With r2SCAN+D3(BJ), we obtain for WO2 [R3m] a volume of the conventional unit cell (hexagonal axes) of 102.9 Å³ and a number of atoms in the cell of 9. Calculations on Rh2MnSe6 [P-1] with DFT-PBEsol yield a volume of the conventional unit cell (Z = 1) of 164.3 Å³ and a volume per atom of 18.26 Å³. With DFT (LDA), we obtain for NiCu2Hg [P4/mmm] a volume of the conventional unit cell (4 atoms) of 50.88 Å³. With SevenNet-0 (machine-learned potential), we obtain for La2RuAlO6 [P4/mmm] a volume of the conventional unit cell (10 atoms) of 118.8 Å³. With DFT-r2SCAN, we obtain for Ca3HfO5 [C2/m] a volume of the conventional unit cell (Z = 4) of 524.9 Å³. With DFT-PBEsol, we obtain for IrNi3Ge2Si2 [Pm] a volume of the conventional unit cell of 104.8 Å³ and a number of formula units Z of 1. Calculations on ordered AlAs0.875Sb0.125 [I-42m] with GFN1-xTB (tight binding) yield a volume of the conventional unit cell (32 atoms) of 707.7 Å³. With PBE+D3, we obtain for zincblende ZnSe [F-43m] a volume of the conventional unit cell (Z = 4) of 180.9 Å³ and a volume per atom of 22.61 Å³.